First-principles data

compound; space group; functional; result
Zr4BN2; P4122; DFT (r2SCAN); unit-cell volume (Z = 4) 416.1 Å³
RuAg; Pmma; MACE-MPA-0 (machine-learned potential); "unit cell volume 63.16 Å³; number of formula units Z 2; volume per atom 15.79 Å³"
ZrHf3N4; P4/mmm; hybrid DFT (HSE06); "unit cell volume 93.07 Å³; number of formula units Z 1; volume per atom 11.63 Å³"
Ag3Pt4Ir; P3m1; DFT-PBEsol; "unit-cell volume 123.3 Å³; number of formula units Z 1; volume per atom 15.42 Å³"
SnAgKCl6; P312; PET-OMat-S (machine-learned potential); unit cell volume (Z = 1) 283.2 Å³
Li3Ge2Cl7; P1; DFT-PBEsol; "conventional cell volume 244.7 Å³; number of atoms in the cell 12"
NiCo3Ac3BaC8; P41; r2SCAN+rVV10; unit cell volume (Z = 4) 937.0 Å³
CdMnGeO4; Imma; MACE-MPA-0 (machine-learned potential); "unit cell volume (Z = 4) 354.4 Å³; volume per atom 12.66 Å³"
KAs4O6Br; P6/mmm; PET-OMAD-S (machine-learned potential); "volume of the conventional unit cell (12 atoms) 219.1 Å³; volume per atom 18.26 Å³"
PdCu5; P4/mmm; DFT (LDA); "volume of the unit cell 69.34 Å³; number of atoms in the cell 6; volume per atom 11.56 Å³"
MgSnN2; R3m; MACE-MPA-0 (machine-learned potential); "unit cell volume (hexagonal axes) 175.4 Å³; number of atoms in the cell 12"
CoOs3; Pmmm; DFT (r2SCAN); "cell volume 219.7 Å³; number of formula units Z 4; volume per atom 13.73 Å³"